Computed values

With Stillinger-Weber (force field), we obtain for Cd5Se4Te in I-4m2 a unit cell volume of 577.4 Å³, a number of formula units Z of 2 and a volume per atom of 28.87 Å³.
With PET-OMat-S (machine-learned potential), we obtain for AlCuTi in I4mm a unit-cell volume of 87.31 Å³ and a number of formula units Z of 2.
Calculations on AlCu2Ta in Fm-3m with GGA-PBEsol yield a unit cell volume (16 atoms) of 219.9 Å³.
With SevenNet-l3i5 (machine-learned potential), we obtain for Ti2Rh in I4/mmm a unit cell volume of 92.89 Å³ and a number of atoms in the cell of 6.
Calculations on pyrite-type PbO2 in Pa-3 with vdW-DF-cx yield a unit-cell volume (Z = 4) of 157.1 Å³.
With r²SCAN, we obtain for EuGe2-type CaSi2 a conventional cell volume of 64.29 Å³ and a number of atoms in the cell of 3.
With r²SCAN, we obtain for ZrSi2N4 in Pbca a volume of the conventional unit cell (56 atoms) of 627.2 Å³ and a volume per atom of 11.20 Å³.
With r²SCAN, we obtain for Sn29Si5 in F-43m a unit cell volume of 5096 Å³ and a number of atoms in the cell of 136.
Calculations on Ru2TaMg in Fm-3m with r²SCAN yield a volume of the unit cell of 241.1 Å³ and a number of atoms in the cell of 16.
With r²SCAN, we obtain for In2AgNi2 in P-3m1 a unit cell volume (Z = 2) of 170.2 Å³ and a volume per atom of 17.02 Å³.
With GGA-PBEsol, we obtain for Zr2C in P-3m1 a cell volume V of 50.70 Å³, a number of formula units Z of 1 and a volume per atom of 16.90 Å³.
With HSE, we obtain for monoclinic CoGe in C2/m a unit cell volume of 204.7 Å³ and a number of atoms in the cell of 16.
Calculations on PbCa2BaI8 in P2/m with r2SCAN+rVV10 yield a unit cell volume (Z = 1) of 530.2 Å³.
Calculations on Sn16Au4Pd11Os in P-3m1 with r²SCAN yield a cell volume V of 660.5 Å³ and a number of atoms in the cell of 32.
With vdW-DF-cx, we obtain for Ag4BC in P4/mmm a conventional cell volume (6 atoms) of 85.60 Å³ and a volume per atom of 14.27 Å³.
Calculations on Ge2Al2S5 in P-3m1 with rVV10 yield a unit cell volume (Z = 1) of 177.4 Å³.
Calculations on RuHfPb2O6 in P4/mmm with r²SCAN yield a unit cell volume (Z = 1) of 132.8 Å³.
Calculations on Nb6Si2BC in C2/m with PET-OMat-S (machine-learned potential) yield a unit-cell volume (20 atoms) of 297.3 Å³ and a volume per atom of 14.87 Å³.
Calculations on AsNO in P32 with GGA-PBEsol yield a volume of the unit cell (Z = 3) of 118.5 Å³.
Calculations on Rb4NaAgLi2Te4 in I-42m with GGA-PBEsol yield a unit cell volume of 785.6 Å³, a number of atoms in the cell of 24 and a volume per atom of 32.73 Å³.
Calculations on BiCuCe in F-43m with MACE-MPA-0 (machine-learned potential) yield a cell volume (Z = 4) of 305.8 Å³ and a volume per atom of 25.48 Å³.
With r²SCAN, we obtain for ZnAg2GeSSe3 in Cm a unit cell volume (16 atoms) of 382.2 Å³ and a volume per atom of 23.89 Å³.
With r²SCAN, we obtain for In5AlSb6 in P31m a cell volume (12 atoms) of 410.0 Å³ and a volume per atom of 34.17 Å³.
Calculations on Al6BeO10 in P21/c with r²SCAN yield a unit cell volume of 1176 Å³, a number of formula units Z of 8 and a volume per atom of 8.650 Å³.
With LDA, we obtain for AuS2Cl in C2221 a volume of the unit cell of 368.8 Å³ and a number of formula units Z of 4.
With GGA-PBEsol, we obtain for InGa2AlSb4 in Pmm2 a unit cell volume of 241.5 Å³ and a number of formula units Z of 1.
With r²SCAN, we obtain for ZnAg2Ba2O2Te2 in I4/mmm a unit cell volume of 401.0 Å³ and a number of atoms in the cell of 18.
Calculations on BiZnO2I in I4mm with r²SCAN yield a volume of the unit cell of 198.8 Å³ and a number of atoms in the cell of 10.
Calculations on CsCl-type SrTe with rVV10 yield a cell volume V of 68.54 Å³ and a number of atoms in the cell of 2.
Calculations on ZrInF7 in P42nm with r²SCAN yield a unit cell volume (18 atoms) of 258.8 Å³.
Calculations on SrCuF4 in I4/mcm with GGA-PBEsol yield a unit cell volume of 336.9 Å³ and a number of formula units Z of 4.
Calculations on Ba2RhPd3Sn4 in P-4m2 with r²SCAN yield a unit cell volume (10 atoms) of 242.6 Å³.